Computed values

| Formula | Space group | System | Theory | Remark | Result |
|---|---|---|---|---|---|
| FeHf(SO4)3 | Cc, #9 | - | r2SCAN+U | - | mean Bader charge on iron atoms 1.64 e; mean Bader charge on hafnium atoms 2.86 e; mean Bader charge on sulfur atoms 4.15 e; mean Bader charge on oxygen atoms -1.41 e |
| Ag3Pt | Pm-3m, #221 | - | hybrid DFT (HSE06) | doubtful: it includes the strain energy of another functional's geometry | ΔEf -0.03 eV per atom |
| HfTiO4 | P21212 | - | r2SCAN with spin–orbit coupling | - | valence-band spin splitting 0.00 meV; conduction-band spin splitting 0.00 meV |
| calcite-type ScBO3 | R-3c | electrons | HSE06 with spin–orbit coupling | - | thermoelectric power at 600 K and a carrier density of 1e+18 cm⁻³ -724 uV/K; thermoelectric power at 600 K and a carrier density of 1e+19 cm⁻³ -526 uV/K; thermoelectric power at 600 K and a carrier density of 1e+20 cm⁻³ -330 uV/K; thermoelectric power at 600 K and a carrier density of 1e+21 cm⁻³ -150 uV/K |
| Sr2Sn3O8 | C2/m, #12 | temp. 600 K | DFT (r2SCAN) | - | a-axis lattice thermal conductivity of a single 100 nm grain 2.5 W/(m·K); κL ∥ b (within one 100 nm grain) 3.5 W/(m·K); intragrain lattice thermal conductivity along c for a grain size of 100 nm 3.8 W/(m·K) |
| MgAuZnGa | R3m, #160 | - | DFT (r2SCAN) | - | 4p orbital population per Ga atom (occupied states) 3.3; band center ε_4p − EF of occupied Ga states -3.25 eV |
| V2Co9Ga | P4/mmm, #123 | - | DFT (r2SCAN) | - | ratio of absorption cross-section to particle volume for a small sphere suspended in water at wavelengths of 400 to 700 nm 9.0 μm²/μm³; ratio of absorption cross-section to particle volume for a small sphere suspended in water at wavelengths of 700 to 1350 nm 2.6 μm²/μm³ |
| half-Heusler LiInSn | - | p-type carriers | r2SCAN with spin–orbit coupling | The undoped crystal's own electrons and holes change the coefficient by 10 μV/K or more up to 10²⁰ per cm³ at 300 K, up to 10²⁰ at 600 K and up to 10²⁰ at 900 K, and the second set's often at heavier doping and lower temperature too. Those values, of which some even have their sign reversed, hang on the overlap, and on giving electrons and holes the same relaxation time. r2SCAN can close a real gap. HSE06 gives these bands no gap | thermoelectric power at room temperature and a carrier density of 1e+18 cm⁻³ -20 uV/K; thermoelectric power at room temperature and a carrier density of 1e+19 cm⁻³ -18 uV/K; thermoelectric power at room temperature and a carrier density of 1e+20 cm⁻³ 0 uV/K; thermoelectric power at room temperature and a carrier density of 1e+21 cm⁻³ 19 uV/K |
| La2Pd4Ga3Al | P-4m2, #115 | - | DFT (r2SCAN) | - | nearest-neighbour bond length d(Pd–Ga) 2.51 Å; nearest-neighbour bond length d(Pd–Al) 2.56 Å; nearest-neighbour bond length d(La–Pd) 3.34 Å |
| YSc3Se4 | Cmmm, #65 | - | DFT (r2SCAN) | - | principal EFG component Vzz at the Y site 0.13 ×10²¹ V/m²; Y-site field-gradient asymmetry parameter 0.09 |
| Ga3O3N | P1, #1 | - | DFT (r2SCAN) | - | effective electron mass at 8° to the [1−1−1] direction 0.27 mₑ; electron effective mass perpendicular to that direction 0.28 mₑ |
| K3As4OBr2Cl4F7 | P1, #1 | - | hybrid DFT (HSE06) | without LO-TO splitting | highest phonon wavenumber at q = 0 (without LO–TO splitting) 808 cm^-1 |
| Mg2Zn3Se4Te | R3m, #160 | - | DFT-PBEsol | - | Debye temperature from elastic constants 228.1 K |
| BaMgMnTe3 | Cmcm, #63 | - | DFT (r2SCAN) | - | average on-site plus induced spin moment μs per Mn 4.91 μ_B |
| Cu3Ag | Imma | - | DFT (r2SCAN) | - | ratio of absorption cross-section to particle volume for a small sphere suspended in water at wavelengths of 400 to 700 nm 31 μm²/μm³; ratio of absorption cross-section to particle volume for a small sphere suspended in water at wavelengths of 700 to 1350 nm 0.80 μm²/μm³ |
| dicobalt arsenide | P-62m, #189 | - | DFT (r2SCAN) | - | DOS at EF 0.28 per eV per atom |